First-principles data

When triclinic CoCrF6 [P-1, #2] (at 300 K) is calculated with r2SCAN+U, the frequency below which heat is carried (50%) is 86 cm-1 and the frequency below which heat is carried (90%) is 239 cm-1.

We ran r2SCAN+SOC on monoclinic magnesium tungstate [P2/c, #13] and found that its valence spin splitting is 0.00 meV, its valence spin splitting coefficient α is 0.00 eV Å, its conduction spin splitting is 0.00 meV and its conduction spin splitting coefficient α is 0.00 eV Å.

When hexagonal Pd6InTe2 [P-62m, #189] is calculated with r²SCAN, the shear modulus is 16.9 GPa, the Young's modulus is 48.4 GPa, the Poisson ratio is 0.44, the density is 10.3 g/cm³, the hydrostatic bulk modulus is 120 GPa and the universal anisotropy index is 0.46.

When Si→Te substitution at the CoSi2(001)/Si(001) interface (7-fold coordination model) (1.69×10¹⁴ per cm²) is calculated with r²SCAN (remark: the contact is strongly strained; a lone dopant may differ; an idealized interface; this method failed its lab check), the segregation energy (from the interior of Si) is -1.08 eV and the segregation energy (from the interior of CoSi2) is -1.16 eV.

When tetragonal LiTlS [P4/nmm, #129] is calculated with rev-vdW-DF2, the formation energy is -0.9 eV/atom.

We ran r2SCAN+rVV10 with HSE06 band edges on SiSe2(010)/ZnSe2(110) and found that its valence offset (film less substrate) is -1.06 eV and its conduction offset (film less substrate) is -0.0585 eV.

We ran r²SCAN on tetragonal SrScHfPt2 [I-4m2, #119] and found that its mean Bader basin volume (Sr) is 19.6 Å³, its mean Bader basin volume (Sc) is 11.8 Å³, its mean Bader basin volume (Hf) is 17.1 Å³ and its mean Bader basin volume (Pt) is 34.1 Å³.

When cubic lanthanum stannate [Fd-3m, #227] is calculated with DD-r2SCANH with spin-orbit coupling, the computed band gap is 5.5 eV. As measured, La2Sn2O7 (Fd-3m) has a band gap of 4.3 eV (pyrochlore).

We ran r2SCAN+rVV10 on orthorhombic CaLa3Te4 [Cmmm, #65] and found that its volume is 33 Å³/atom.

We ran r²SCAN on an interstitial copper atom in melt-quenched amorphous O-W (25 at.% W, balance O) (mean over sites, Fermi level at the valence band's top, against fcc Cu) (remark: the same calculation in HSE06 failed its lab check; a learned potential made the glass) and found that its formation energy (charge +2) is -3.97 eV, its formation energy (charge +1) is -2.45 eV, its formation energy (charge 0) is 0.17 eV and its formation energy (charge -1) is 2.85 eV.

We ran HSE on tetragonal CdCrSi4O10 [P4/ncc, #130] and found that its volume is 13 Å³/atom.

When I4/mmm In(101) on R-3 NiTiO3(0001) is calculated with r2SCAN+rVV10, the shortest distance across is 2.25 Å and the interface dipole is -0.203 eV.